## Cl1 La2 N1 O1 [P3m1]
r²SCAN results
ΔE_f: -2.77 eV atom⁻¹